First-principles data

compound  space group  method  result
Sc3As2S  Immm  MS-B86bl  cell volume per atom 19.9 Å³/atom
CeSb3S6  P21/m  r2SCAN+rVV10  mean atoms-in-molecules (AIM) charge on Ce 1.87 e; mean atoms-in-molecules (AIM) charge on Sb 1.28 e; mean atoms-in-molecules (AIM) charge on S -0.95 e